r2SCAN meta-GGA gives orthorhombic Ni$_3$La$_2$ [#64] a volume-normalized absorption cross section of a small nanosphere in water (400–700 nm) of 13 μm²/μm³ and a volume-normalized absorption cross section of a small nanosphere in water (700–1350 nm) of 4.1 μm²/μm³.
r²SCAN+rVV10 predicts that La8AsSe4S3 [R-3m] has a volume-normalized absorption cross section of a small nanosphere in water (400–700 nm) of 25 μm²/μm³ and a volume-normalized absorption cross section of a small nanosphere in water (700–1350 nm) of 23 μm²/μm³.
r2SCAN meta-GGA gives tetragonal CoTi$_2$B$_2$ [#127] a volume-normalized absorption cross section of a small nanosphere in water (400–700 nm) of 10 μm²/μm³ and a volume-normalized absorption cross section of a small nanosphere in water (700–1350 nm) of 4.8 μm²/μm³.
r2SCAN meta-GGA gives monoclinic NbTa$_2$C$_2$ [#15] a volume-normalized absorption cross section of a small nanosphere in water (400–700 nm) of 12 μm²/μm³ and a volume-normalized absorption cross section of a small nanosphere in water (700–1350 nm) of 4.9 μm²/μm³.
r2SCAN meta-GGA gives monoclinic Sn$_4$Cu$_2$Ba$_3$ [#12] a volume-normalized absorption cross section of a small nanosphere in water (400–700 nm) of 16 μm²/μm³ and a volume-normalized absorption cross section of a small nanosphere in water (700–1350 nm) of 6.5 μm²/μm³.
r2SCAN meta-GGA predicts that hexagonal SnZnNb$_4$C$_2$ [#187] has a volume-normalized absorption cross section of a small nanosphere in water (400–700 nm) of 14 μm²/μm³ and a volume-normalized absorption cross section of a small nanosphere in water (700–1350 nm) of 5.1 μm²/μm³.
r2SCAN meta-GGA gives tetragonal PdNi$_2$Y$_4$ [#122] a volume-normalized absorption cross section of a small nanosphere in water (400–700 nm) of 19 μm²/μm³ and a volume-normalized absorption cross section of a small nanosphere in water (700–1350 nm) of 5.2 μm²/μm³.
r2SCAN meta-GGA gives orthorhombic FeMn$_3$ [#47] a volume-normalized absorption cross section of a small nanosphere in water (400–700 nm) of 13 μm²/μm³ and a volume-normalized absorption cross section of a small nanosphere in water (700–1350 nm) of 5.0 μm²/μm³.
r2SCAN meta-GGA gives orthorhombic Ag$_4$SeF$_2$ [#43] a volume-normalized absorption cross section of a small nanosphere in water (400–700 nm) of 8.2 μm²/μm³ and a volume-normalized absorption cross section of a small nanosphere in water (700–1350 nm) of 3.6 μm²/μm³.
r²SCAN+rVV10 predicts that orthorhombic PdLa$_4$Te$_3$ [#65] has a volume-normalized absorption cross section of a small nanosphere in water (400–700 nm) of 13 μm²/μm³ and a volume-normalized absorption cross section of a small nanosphere in water (700–1350 nm) of 15 μm²/μm³.
r2SCAN meta-GGA predicts that rhombohedral Pt$_8$LaCa$_3$ [#160] has a volume-normalized absorption cross section of a small nanosphere in water (400–700 nm) of 18 μm²/μm³ and a volume-normalized absorption cross section of a small nanosphere in water (700–1350 nm) of 5.0 μm²/μm³.
r2SCAN meta-GGA predicts that Hf2TiC2 [C2/m] has a volume-normalized absorption cross section of a small nanosphere in water (400–700 nm) of 16 μm²/μm³ and a volume-normalized absorption cross section of a small nanosphere in water (700–1350 nm) of 6.7 μm²/μm³.
r2SCAN meta-GGA predicts that cubic RuGe [#221] has a volume-normalized absorption cross section of a small nanosphere in water (400–700 nm) of 12 μm²/μm³ and a volume-normalized absorption cross section of a small nanosphere in water (700–1350 nm) of 8.4 μm²/μm³.
r2SCAN meta-GGA predicts that orthorhombic In$_4$Rh$_2$Zr$_5$ [#55] has a volume-normalized absorption cross section of a small nanosphere in water (400–700 nm) of 13 μm²/μm³ and a volume-normalized absorption cross section of a small nanosphere in water (700–1350 nm) of 4.3 μm²/μm³.
r2SCAN meta-GGA predicts that orthorhombic AlZn$_2$PtSr [#44] has a volume-normalized absorption cross section of a small nanosphere in water (400–700 nm) of 24 μm²/μm³ and a volume-normalized absorption cross section of a small nanosphere in water (700–1350 nm) of 3.6 μm²/μm³.
r2SCAN meta-GGA gives tetragonal Pt$_3$Ca$_5$ [#140] a volume-normalized absorption cross section of a small nanosphere in water (400–700 nm) of 29 μm²/μm³ and a volume-normalized absorption cross section of a small nanosphere in water (700–1350 nm) of 5.4 μm²/μm³.